When BaRhPdBi₂ (space group P2₁/m) is calculated with r2SCAN+rVV10, the density is 10.1 g/cm³.
When non-crystalline Si₀.₆₈La₀.₂₁Al₀.₁₁OxNy (N/(N+O) = 0.33) is calculated with a learned potential, the density is 3.621 g/cm³, the number density is 74.554 atoms/nm³ and the mean coordination of the cations is 4.652.
When amorphous B70Si22Na8 oxide is calculated with r2SCAN+rVV10 (remark: a learned potential made the glass), the density is 2.10 g/cm³.
We ran r2SCAN on rhombohedral Bi2Te3 (space group R-3m) and found that its density is 7.28 g/cm³, its energy above competing phases is -64 meV/atom and its cohesive energy is 2.55 eV/atom. When it is measured, the density is 7.73 g/cm³ (298 K) and the cohesive energy is 2.34 eV per atom (heats of formation).
We ran r2SCAN on CrNiSi₂ (space group Pnnm) and found that its density is 5.66 g/cm³, its energy above competing phases is 103 meV/atom, its cohesive energy is 4.64 eV/atom and its states at Fermi level is 0.49 per eV per atom.
We ran r2SCAN on Ba₃Bi₂RuO₉ (space group P1̄) and found that its density is 7.59 g/cm³.
We ran r2SCAN on In5Bi2Te (space group Fmm2) and found that its density is 7.82 g/cm³, its energy above competing phases is 78 meV/atom and its states at Fermi level is 0.42 per eV per atom.
When ScRhGa (space group Pnma) is calculated with r2SCAN, the density is 7.112 g/cm³, the mean distance to the nearest neighbour is 2.589 Å, the lattice constant a is 6.652 Å, the lattice constant b is 4.325 Å, the lattice constant c is 7.064 Å and the mean distance from the Ga site to its 4 nearest neighbours is 2.494 Å.
We ran HSE06 on BaCa₂O₃ (space group Immm) and found that its density is 4.505 g/cm³, its mean distance to the nearest neighbour is 2.410 Å, its lattice constant a is 3.526 Å, its lattice constant b is 5.131 Å, its lattice constant c is 10.82 Å and its mean distance from the Ca site to its 6 nearest neighbours is 2.487 Å.
We ran r2SCAN+rVV10 on LiGaS₂ (space group Pna2₁) and found that its density is 2.95 g/cm³, its energy above competing phases is -97 meV/atom and its cohesive energy is 3.89 eV/atom. Experiment gives it a density of 2.94 g/cm³ (calculated X-ray density).
We ran r2SCAN+rVV10 on non-crystalline In₀.₄₃Sn₀.₂₉Al₀.₂₈O₁.₆₄₅ (remark: a learned potential made the glass) and found that its density is 5.937 g/cm³, its Young's modulus is 119.168 GPa, its mean coordination of the cations is 5.404, its mean bond length is 2.046 Å and its formation energy is -2.146 eV/atom.
We ran r2SCAN on amorphous Fe76Si13B9Nb2 (remark: a learned potential made the glass) and found that its density is 7.10 g/cm³.
When RbC₉ (space group P6/mmm) is calculated with r2SCAN, the density is 2.33 g/cm³, the energy above competing phases is 18 meV/atom, the cohesive energy is 6.96 eV/atom and the states at Fermi level is 0.26 per eV per atom.
We ran r2SCAN on a-B₁₁Fe₇₉Si₁₀ (remark: a learned potential made the glass) and found that its density is 7.16 g/cm³.
When LaPO₄ (space group I4₁/a) is calculated with r2SCAN, the density is 5.23 g/cm³ and the cohesive energy is 6.35 eV/atom. In the lab, LaPO4 (monazite, P21/c) shows a density of 5.08 g/cm³ (calculated from cell).
When Sc₄NiRh (space group I422) is calculated with r2SCAN, the density is 4.85 g/cm³, the energy above competing phases is 42 meV/atom, the cohesive energy is 4.86 eV/atom and the states at Fermi level is 1.11 per eV per atom.
When PSe₂ (space group C2/m) is calculated with r2SCAN+rVV10, the density is 4.43 g/cm³.
When amorphous Hf67Sc33 oxide is calculated with r2SCAN+rVV10 (remark: a learned potential made the glass), the density is 7.84 g/cm³.
We ran r2SCAN+rVV10 on non-crystalline As₁₇Ge₁₀Se₇₃ (remark: a learned potential made the glass) and found that its density is 4.26 g/cm³.
When Cd₂VSbO₆ (space group P2₁/c) is calculated with r2SCAN+U, the density is 7.14 g/cm³ and the energy above competing phases is 9 meV/atom.
We ran r2SCAN on GdFe3B2 (space group P6/mmm) and found that its density is 8.26 g/cm³, its energy above competing phases is 90 meV/atom, its cohesive energy is 5.27 eV/atom and its states at Fermi level is 0.49 per eV per atom.
When non-crystalline Zn₀.₅₆In₀.₂₄Si₀.₂O₁.₃₂ is calculated with r2SCAN+rVV10 (remark: a learned potential made the glass), the density is 5.193 g/cm³, the Young's modulus is 85.687 GPa, the mean coordination of the cations is 4.486, the mean bond length is 1.968 Å and the formation energy is -1.971 eV/atom.
When MgPd₃B (space group Pm3̄m) is calculated with r2SCAN, the density is 8.20 g/cm³, the energy above competing phases is 87 meV/atom, the cohesive energy is 4.48 eV/atom and the states at Fermi level is 0.62 per eV per atom.
We ran r2SCAN+rVV10 on non-crystalline Zr₀.₉₁Ti₀.₀₉O₂ (remark: a learned potential made the glass) and found that its density is 5.379 g/cm³, its Young's modulus is 142.611 GPa, its mean coordination of the cations is 6.465, its mean bond length is 2.114 Å and its formation energy is -3.630 eV/atom.